First-principles data

KAlH4P4O14 in P-1, triclinic, at 300 K
functional: r2SCAN+rVV10
median speed of heat-carrying phonons: 3.0 km s⁻¹

F-43m InAs(110) on I-42d AgInSe2(110)
functional: r2SCAN+rVV10 with HSE06 band edges
VBM of the film relative to the substrate: 0.477 eV
CBM of the film relative to the substrate: -0.115 eV

Mg2Zr3Au3 in P63/mcm, hexagonal
functional: r2SCAN
imaginary part of the dielectric constant due to interband transitions at 0.5 eV: 67
imaginary part of the dielectric constant due to interband transitions at 0.75 eV: 54
imaginary part of the dielectric constant due to interband transitions at 1 eV: 37
imaginary part of the dielectric constant due to interband transitions at 1.25 eV: 30
imaginary part of the dielectric constant due to interband transitions at 1.5 eV: 30
imaginary part of the dielectric constant due to interband transitions at 2 eV: 27

Au2O3 in Fdd2, at 600 K
functional: r2SCAN
frequency at which the normalised accumulated lattice thermal conductivity reaches 50%: 60 1/cm
frequency at which the normalised accumulated lattice thermal conductivity reaches 90%: 131 1/cm

TiTcO4 in I41md, start: r²SCAN
functional: spin-polarised G0W0 from r2SCAN (with PBEsol+U's spin-orbit coupling added)
splitting between majority- and minority-spin CBMs in r²SCAN-based G0W0 with spin-orbit interaction: 0.00 eV
energy of the lowest unoccupied d level above the conduction band minimum (G0W0 on r2SCAN, with SOC): 0.00 eV

FeRh(110)/BaMgF4(010) junction
functional: r2SCAN+rVV10
remark: this method failed a lab check: work of separation
interfacial work of separation: 0.833 J/m^2

ZnIn2SnAs4 in I-42m, tetragonal, p-type carriers
functional: r2SCAN + spin-orbit coupling
remark: The undoped crystal's own electrons and holes change the coefficient by 10 μV/K or more up to 10¹⁸ per cm³ at 300 K, up to 10¹⁹ at 600 K and up to 10¹⁹ at 900 K, and the second set's often at heavier doping and lower temperature too. Those values, of which some even have their sign reversed, hang on the gap, and on giving electrons and holes the same relaxation time. r2SCAN usually makes a gap too narrow. HSE06 gives these bands a gap of 0.49 eV
maximum PF/τ at 300 K with a Seebeck coefficient of at least 100 μV/K in magnitude: 6.0 ×10¹⁰ W/(m K² s)
maximum PF/τ at 600 K with a Seebeck coefficient of at least 100 μV/K in magnitude: 28 ×10¹⁰ W/(m K² s)

KMnTiCl6 in C2/c
functional: r2SCAN+U+rVV10 shifted to the HSE06 gap
589 nm refractive index for polarization 22° off the c-axis: 1.75
real part of the refractive index at 589 nm with the electric field 23° off the a axis: 1.78
refractive index along the b axis at 589 nm: 1.79

CrNb2Se4 in C2/m, monoclinic
functional: r2SCAN
imaginary part of the dielectric constant due to interband transitions at 3 eV: 11
imaginary part of the dielectric constant due to interband transitions at 5 eV: 11

Hf4FeZn3 in P4/mmm, tetragonal
functional: r2SCAN
elastic stiffness constant C11: 179 GPa
elastic stiffness constant C12: 102 GPa
elastic stiffness constant C13: 104 GPa
elastic stiffness constant C33: 165 GPa
elastic stiffness constant C44: 72.6 GPa
elastic stiffness constant C66: 80.6 GPa

HfIr7 in Fm-3m
functional: PET-OMat-S (machine-learned potential)
Hill-averaged shear modulus G_H: 184.9 GPa
Hill Young's modulus E_H: 459.8 GPa
elastic tensor component C11: 479.8 GPa
elastic tensor component C12: 207.9 GPa
elastic tensor component C44: 227.2 GPa
Poisson's ratio (Voigt–Reuss–Hill average): 0.243

Sr4N2S in Cmcm, orthorhombic, at 300 K
functional: r2SCAN
lattice heat conductivity: 2.1 W m⁻¹ K⁻¹
κ_lat without phonon-isotope scattering: 2.1 W m⁻¹ K⁻¹
lattice thermal conductivity at a grain size of 100 nm: 1.7 W m⁻¹ K⁻¹
phononic thermal diffusivity: 1.3 mm²/s
volumetric heat capacity at constant volume: 1.65 MJ/(m³ K)
heat-capacity-weighted anharmonic phonon linewidth as a percentage of frequency: 4.3